According to r2SCAN, Pd3Si4 (C2/m) has a mean distance from Pd to its 8 nearest neighbours of 2.560 Å.